Simulation summary

Task: estimate the r²SCAN+U+rVV10 result for CsTi2Cl7 (P21/m).
Answer: Cs root mean square displacement (1D RMSD) at 298 K 0.166 Å, Ti root mean square displacement (1D RMSD) at 298 K 0.127 Å and Cl root mean square displacement (1D RMSD) at 298 K 0.149 Å

Task: estimate the LDA result for triclinic Sc2Si4O11 (P-1) (at 3 gigapascals).
Answer: volume per atom 13.0 A^3/atom

Q: What does optB88-vdW give for tetragonal Y2TiNbSi2 (P-4m2)?
A: The DOS within ~0.2 eV of EF is 0.929 states/eV per atom and the largest local magnetic moment (spin contribution) is 0.000 μB.

Task: estimate the r2SCAN result for tetragonal Ti3Pd2Pt (P4/mmm).
Answer: DOS(EF) 0.73 per eV per atom

Q: What does r²SCAN+rVV10 give for monoclinic W3Te5S (Cm)?
A: The average distance from S to its 3 nearest neighbors is 2.404 Å and the average distance from Te to its 3 nearest neighbors is 2.726 Å.

Q: What does r2SCAN give for rhombohedral HgCdSTe (R3m) (+2% equibiaxial strain in (0001), other strain components zero)?
A: The softest optical mode frequency at q = 0 (negative if unstable) is 20.07 cm^-1.

Q: What does r²SCAN+rVV10 with HSE06 band edges give for Fe_{Y} in tetragonal YAgTe2 (P-42_1m) (remark: further charges may be stable)?
A: The spectral width of the emission at T = 300 K (e⁻ capture, initial q = 0) is 0.21 eV.

Task: estimate the r²SCAN+U result for purpurite (MnPO4).
Answer: computed smallest direct gap 1.03 eV

Task: estimate the PBEsol result for tetragonal TiTa2Nb3 (P4/mmm) (uniaxially strained by +3% along [110], zero transverse strain) (remark: without LO-TO splitting).
Answer: highest Γ-point phonon frequency 202 cm^-1

Q: What does r²SCAN + SOC give for valence-band holes in D023 HfAl3 (remark: The undoped crystal's own electrons and holes change the coefficient by 10 μV/K or more up to 10²¹ per cm³ at 300 K, up to 10²¹ at 600 K and up to 10²¹ at 900 K, and the second set's often at heavier doping and lower temperature too. Those values, of which some even have their sign reversed, hang on the overlap, and on giving electrons and holes the same relaxation time)?
A: The S at carrier concentration 1e+21 cm⁻³ and T = 600 K is -2 μV K⁻¹.

Task: estimate the r²SCAN+rVV10 result for amorphous Ga2O3-doped SnO2 (17 mol% Ga2O3) (remark: a learned potential made the glass).
Answer: harmonic heat capacity at 100 K 0.163 J g⁻¹ K⁻¹, harmonic heat capacity at 150 K 0.246 J g⁻¹ K⁻¹, harmonic heat capacity at 200 K 0.311 J g⁻¹ K⁻¹, harmonic heat capacity at 250 K 0.361 J g⁻¹ K⁻¹, harmonic heat capacity at 300 K 0.397 J g⁻¹ K⁻¹ and harmonic heat capacity at 400 K 0.444 J g⁻¹ K⁻¹

Q: What does r2SCAN give for BaYLiTe3 (P21/m) (on the lattice of BaYLiSe3)?
A: The electron effective mass m* is 0.37 mₑ.

Q: What does r2SCAN give for monoclinic SnP4O12 (C2/c)?
A: The E_above_hull is 38 meV per atom, the cohesion energy is 5.14 eV/atom, the density is 3.31 g/cm3 and the ΔEf with SOC is -2.149 eV/atom.

Q: What does r²SCAN+rVV10 give for tetragonal La5AlS4 (I4/m)?
A: The CIELAB lightness L* is 66, the CIE a* is 2, the CIELAB yellow-blue coordinate b* is 8 and the metric chroma C*ab is 9.

Q: What does r2SCAN give for cubic ScNiPtZn (F-43m)?
A: The volume per atom is 14.7 A^3/atom.

Q: What does r2SCAN give for orthorhombic TaRhZn (Cmmm)?
A: The density is 12.75 g/cm3, the E_hull (compound itself excluded from the hull) is 71 meV per atom, the cohesion energy is 5.37 eV/atom and the density of states at the Fermi energy is 0.40 per eV per atom.

Task: estimate the r2SCAN result for rhombohedral Ba2ZrTiS6 (R-3m).
Answer: E_above_hull 41 meV per atom, cohesion energy 5.22 eV/atom and density 4.13 g/cm3

Q: What does r2SCAN give for Ni2PdSe4 (Fd-3m)?
A: The TC is 49 K, the T_MFA is 55 K, the asymptotic Curie temperature is 55 K and the width of the magnon spectrum is 195 meV.

Q: What does r²SCAN and HSE06 give for triclinic CuWO4 (P-1)?
A: The highest longitudinal-optic (LO) polar mode frequency is 1026 cm^-1.

Q: What does rev-vdW-DF2 give for tetragonal La2W4SiGe3C2 (I4mm) (uniaxially strained by +1.6% along [110], zero transverse strain)?
A: The DOS within ~0.4 eV of EF is 0.457 states/eV per atom.

Task: estimate the r2SCAN result for YPdPtIn (P-3m1) (remark: metallic, and in good metals electrons carry most of the heat).
Answer: bulk-to-shear modulus ratio 3.20, P-wave velocity VP 4.04 km s⁻¹, transverse sound velocity 1.90 km s⁻¹, average sound velocity 2.13 km s⁻¹, Debye temp. 233 K and glass limit of κ_lat 0.59 W/mK

Q: What does r²SCAN+rVV10 give for orthorhombic Sr3CaSb2 (Ibam)?
A: The net spin moment is 0.33 μ_B/atom.

Task: estimate the PBEsol+SOC result for monoclinic CuBi2F8 (C2/m).
Answer: net spin moment 0.09 μ_B/atom

Q: What does r2SCAN give for triclinic Ba3Ga4O9 (P-1)?
A: The incompressibility is 77 GPa.